Compound & Symmetry & Method & Magnetic moment per formula unit [μB] \\
\hline
Mo$_3$S$_4$Br$_4$ & R3m, rhombohedral & r²SCAN+D4 & 0.00 \\